DFT results

r2SCAN+D3(BJ) run on rhombohedral Sb₈Se₉ (R3̄m, No. 166), +1% biaxial strain in the (0001) plane finished: volume = 27.8 Å3/atom
DFT-r2SCAN run on orthorhombic K₂SbO₂(PO₄) (Pnma, No. 62) finished: B/G ratio = 3.17, speed of sound (longitudinal) = 4.28 km s⁻¹, speed of sound (transverse waves) = 2.02 km s⁻¹, Debye sound velocity v_D = 2.27 km s⁻¹, Debye temperature = 272 K, amorphous limit of the lattice thermal conductivity = 0.75 W/(m·K)
r2SCAN+rVV10 run on monoclinic IrSbAs (P2₁/c, No. 14) finished: K_0 = 155 GPa
r2SCAN+rVV10 run on rhombohedral PaHTeBr (R3m, No. 160) finished: saturation magnetic polarisation J_s = 0.12 T, spin polarization at the Fermi level = 100 %
DFT-HSE06 run on AlN (F-43m), temperature: 300, grain: 20 finished: maximum directional lattice thermal conductivity κ_lat at T = 300 K (BTE with HSE06 force constants) = 313.58 W/(m·K), κ_L,avg (300 K, isotopically pure, BTE, HSE06) = 313.90 W/(m·K), four-phonon scattering rate normalized to the total rate for heat-carrying phonons at 300 K (BTE at the HSE06 level) = 2.0 %, cutoff MFP giving half of the total lattice thermal conductivity at 300 K by the BTE with the HSE06 hybrid functional = 168.3 nm, a-axis lattice thermal conductivity at 300 K (BTE, HSE06) = 313.58 W/(m·K), lattice thermal conductivity along the b axis at 300 K from the Boltzmann transport equation with HSE06 = 313.58 W/(m·K); vs measured: AlN (2H, P63mc): thermal conductivity = 2.85 W/(cm K)
r2SCAN+rVV10 run on cubic K₂PtCl₆(110) covered by cubic NiAl(110) finished: shortest interfacial contact distance = 2.34 Å, interface dipole potential = -0.885 eV
DFT-r2SCAN run on orthorhombic ThCo (Cmcm, No. 63) finished: reflectance at 450 nm = 59 %, reflectance at 550 nm = 61 %, reflectance at 633 nm = 61 %, reflectance at 650 nm = 61 %
r2SCAN+U+rVV10 run on beta-K2SO4-type rubidium tetrachlorocobaltate (remark: without LO-TO splitting) finished: highest-frequency Γ mode without LO–TO splitting = 337 cm⁻¹